First-principles data

InGa2BP4 [R3m], +0.5% biaxial strain in the (0001) plane
functional: DFT (PBEsol)
remark: doubtful: the gap is so narrow that the bands may be crossed or inverted
calculated smallest direct gap: 0.088 eV

NO (nitrogen(II) oxide) [P21/c, No. 14]
functional: G0W0+BSE
binding energy of the lowest direct exciton: 2.876 eV
energy of the lowest bright exciton: 6.459 eV
refractive index at 589 nm with excitons: 1.583

EuNb2V2O11 [R-3m, No. 166]
functional: r2SCAN meta-GGA
energy of formation: -2.86 eV/atom

V6NiAs [Pm-3, No. 200]
functional: r2SCAN meta-GGA
states at the Fermi level: 0.83 per eV per atom

Ge2Bi2S2Te3 [R3m, No. 160]
functional: rev-vdW-DF2
mean electron mass: 0.22 m_e

ScSbS3 [P21/m, No. 11]
functional: Boltzmann equation in r2SCAN+rVV10
share of the lattice thermal conductivity that is tunnelling between modes at 300 K by the Boltzmann equation in r2SCAN: 3.68 %
mean width of the phonons, as a share of their frequency, at 300 K by the Boltzmann equation in r2SCAN: 1.67 %

ordered Sr0.5Ca0.5O2 [C2, No. 5]
functional: r2SCAN meta-GGA
remark: signs depend on the cell's orientation
piezoelectric stress coefficient (e14): -0.01 C/m²
piezoelectric stress coefficient (e16): -0.06 C/m²
piezoelectric stress coefficient (e21): -0.10 C/m²
piezoelectric stress coefficient (e22): -0.09 C/m²
piezoelectric stress coefficient (e23): -0.06 C/m²
piezoelectric stress coefficient (e25): 0.00 C/m²

Nb2Po4OCl10 [P-1, No. 2]
functional: r2SCAN+rVV10
electrons per atom (filled shells, Cl 3p): 5.4
band centre from the valence band top (filled shells, Cl 3p): -2.76 eV

gillespite-type SrCrSi4O10
functional: r2SCAN+U
Neel temperature: 0.77 K
mean field temperature: 1.0 K
Curie Weiss temperature: -1.4 K
magnon bandwidth: 0.15 meV
fastest magnon speed: 0.086 km/s
slowest magnon speed: 0.07 km/s

PbMn2I6 [C2/m]
functional: r2SCAN+U+rVV10
net moment: 0.00 μB/atom

TiIr3Al2 [P4/mmm]
functional: r2SCAN meta-GGA
mean Bader charge (Ti): 1.57 e
mean Bader charge (Ir): -2.04 e
mean Bader charge (Al): 2.27 e

BiOBr/In2Se3-tet vdW heterojunction
functional: r2SCAN+rVV10 with HSE06 band edges
electron barrier from the lower sheet into the upper: -0.888 eV

Bi2OS2 [P4/nmm, No. 129]
functional: r2SCAN+rVV10
electrons per atom (filled shells, S 3p): 4.7
band centre from the valence band top (filled shells, S 3p): -2.23 eV

TiTcBe4 [F-43m]
functional: r2SCAN meta-GGA
states at the Fermi level: 0.61 per eV per atom

TiPt2Al [P4/mmm, No. 123], (001)-plane biaxial strain: -3%
functional: r2SCAN meta-GGA
remark: without LO-TO splitting
top optical phonon: 364 cm-1

Cd3MgSeTe3 [R3m]
functional: PET-OMAD-S (machine-learned potential)
remark: without LO-TO splitting
top optical phonon: 289 cm-1

C4H6NiO6 [P21/c]
functional: r2SCAN+U+rVV10
energy of formation: -0.87 eV/atom

tetragonal TaTe4(100) grown on cubic TaN(100)
functional: r2SCAN+rVV10
work of separation: 0.990 J/m²
shortest distance across: 2.90 Å
contact potential: 1.70 eV

Ta5SnB2 [I4/mcm, No. 140], 119Sn Mössbauer spectroscopy
functional: r2SCAN meta-GGA
isomer shift against CaSnO3 or SnO2 (Sn): 1.48 mm/s
quadrupole splitting (Sn): -0.49 mm/s
field gradient Vzz (Sn): 5.90 ×10²¹ V/m²
field gradient's asymmetry (Sn): 0.00

PrMn2Si2C [P4/mmm]
functional: r2SCAN meta-GGA
density: 6.02 g/cm³
energy above competing phases: 98 meV/atom
states at Fermi level: 0.32 per eV per atom

cubic boron nitride, magnesium-vacancy pair (Mg_B–V_N)
functional: HSE06 hybrid DFT
transition level above valence band (-1/-2): 5.70 eV
transition level below conduction band (-1/-2): 0.10 eV

Sr2Bi2O2Te3 [C2/m, No. 12], n-type carriers
functional: HSE06+SOC
Seebeck coefficient at 300 K (doping 1e+18 per cm³): -533 μV/K
Seebeck coefficient at 300 K (doping 1e+19 per cm³): -341 μV/K
Seebeck coefficient at 300 K (doping 1e+20 per cm³): -184 μV/K
Seebeck coefficient at 300 K (doping 1e+21 per cm³): -69 μV/K

monoclinic Cu2SiS3, (001)-plane biaxial strain: -1.5%
functional: r2SCAN+D3(BJ)
mean electronic relative permittivity: 8.019
long-wavelength refractive index (mean over directions): 2.832

SbSe [P-3m1, No. 164]
functional: r2SCAN+rVV10
sunlight absorbed by an opaque piece: 45 %
daylight through a 10 nm film: 11 %
width of hyperbolic range: 0.00 eV
mean interband ε2 from 800 to 2500 nm: 15